Calculated properties

We ran PBEsol on SrMgP₂O₇ (#5) and found that its cell volume (22 atoms) is 268.5 Å³.
We ran r2SCAN+rVV10 on Co2ZrAl (Fm-3m) and found that its cell volume (16 atoms) is 222.9 Å³ and its volume per atom is 13.93 Å³.
We ran MACE-MPA-0+D3(BJ) (machine-learned potential) on SrCa2Tl4O9 (R32) and found that its cell volume (hexagonal axes) is 745.8 Å³, its number of atoms in the cell is 48 and its volume per atom is 15.54 Å³.
When CaAgVO₄ (#63) is calculated with PBE+U, the cell volume is 406.3 Å³ and the number of formula units Z is 4.
We ran PBE on Mg₄CdS₅ (#160) and found that its cell volume (hexagonal axes) is 709.4 Å³ and its number of formula units Z is 3.
We ran r2SCAN+U on CaCo₅O₁₀ (#15) and found that its cell volume is 746.2 Å³ and its number of atoms in the cell is 64.
When ZrV₅O₃ (#157) is calculated with PBEsol, the cell volume (9 atoms) is 100.3 Å³.
When Rb₃BO₃ (#2) is calculated with PBE, the cell volume (Z = 2) is 307.9 Å³.
When Fe₂BS (#194) is calculated with r²SCAN, the cell volume is 90.56 Å³ and the number of formula units Z is 2.
When MnAuSn (F-43m) is calculated with r²SCAN, the cell volume (12 atoms) is 255.8 Å³.
We ran PBEsol on hexagonal Ni₃N and found that its cell volume is 76.03 Å³, its number of atoms in the cell is 8 and its volume per atom is 9.504 Å³.
We ran r²SCAN on Tl₂Mn₂O₇ (#227) and found that its cell volume (Z = 8) is 973.3 Å³.
When CsCrP2Se7 (C2) is calculated with PBE, the cell volume is 699.8 Å³ and the number of atoms in the cell is 22.
We ran r2SCAN+rVV10 on MgGaSbTe (#160) and found that its cell volume (hexagonal axes) is 1110 Å³, its number of formula units Z is 9 and its volume per atom is 30.83 Å³.
We ran PBEsol on Nb₂S₃ (#12) and found that its cell volume is 343.8 Å³ and its number of atoms in the cell is 20.
We ran LDA on Co₃PdSi₈ (#47) and found that its cell volume (Z = 1) is 156.1 Å³ and its volume per atom is 13.01 Å³.